Computed values

[r2SCAN+rVV10 with HSE06 band edges] Nb2OF8 (space group P2/c), interstitial H, in the growth that favours it most: formation energy with Fermi level at valence band top (charge +1) = -3.52 eV, formation energy with Fermi level at valence band top (charge 0) = 0.68 eV, formation energy with Fermi level at valence band top (charge -1) = 7.00 eV
[MS2] ordered Mg0.5Hg0.5Te (space group Amm2): energy relative to the I-42d order = -2.317 meV/atom
[r2SCAN+rVV10] Na2Sc2ZrSe6 (space group C2/m): field gradient Vzz (Na) = -0.187 ×10²¹ V/m², field gradient's asymmetry (Na) = 0.14, quadrupole coupling size (Na) = 0.470 MHz, highest NQR line (Na) = 0.236 MHz, field gradient Vzz (Sc) = -0.40 ×10²¹ V/m², field gradient's asymmetry (Sc) = 0.77
[WC] TiRh3 (space group Pm-3m), +1.5% uniaxial deformation along [001]: theoretical band gap = 0.00 eV; vs measured: unstrained TiRh3 (Pm-3m): band gap 0 eV (a metal, no gap)